First-principles data

r2SCAN+rVV10 predicts that CuRh$_{2}$Sb (No. 225) has a cell volume V (Z = 4) of 231.5 Å³.
PET-OMat-S (machine-learned potential) predicts that Al4TeS3 (Pm-3m) has a cell volume V of 158.5 Å³ and a number of formula units Z of 1.
PBE gives AlLaO$_{3}$ (No. 74) a cell volume V (Z = 4) of 224.3 Å³ and a volume per atom of 11.22 Å³.
r2SCAN predicts that VFe5Al4 (P4/mmm) has a cell volume V (10 atoms) of 117.1 Å³.
r2SCAN gives AlRh$_{2}$Sr$_{2}$ (No. 15) a cell volume V of 462.4 Å³ and a number of atoms in the cell of 20.
r2SCANh gives Sn15TaTe16 (R3m) a cell volume V (hexagonal axes, Z = 3) of 3119 Å³ and a volume per atom of 32.49 Å³.
PBEsol predicts that ordered TaZr$_{0.75}$Ti$_{0.25}$Si (No. 12) has a cell volume V (24 atoms) of 401.0 Å³ and a volume per atom of 16.71 Å³.
r2SCAN predicts that KHIBr (No. 186) has a cell volume V (8 atoms) of 329.6 Å³ and a volume per atom of 41.20 Å³.